DFT results

Compound & Space group & System & Functional & Remark & DOS near E_F (about ±0.4 eV) [states/eV per atom] \\
\hline
Cu4Ba2AsSb3 & C222 & P at the Sb position (4-fold site), 1/9 substitution & OFR2 & - & 0.365 \\
MoTaN & P4/nmm & La at the Ta position, 1/8 substitution & r2SCAN+SOC & - & 0.261 \\
ruthenium (Ru) & Cmcm & - & HSEsol+SOC & - & 0.617 \\
C16 CuAl2 & - & Ta at the Cu position, 25% Ta doping & PBEsol & - & 0.415 \\
Zn2CrWN4 & P3m1 & 1 + 1 superlattice & r2SCAN+rVV10 & - & 0.117 \\
TiZr3Se2Te6 & P2/m & - & TM & doubtful: the average over energy may be far from the value at the Fermi level itself, and can even change the other way & 0.342 \\
Mg6GaSn & P4/mmm & neutral Ga-on-Mg antisite (next to 8 Mg and 4 Sn), 32-atom cell & PBEsol & - & 0.384 \\
In3B3N4P2 & Amm2 & at 10 GPa & SCAN+rVV10 & - & 0.183 \\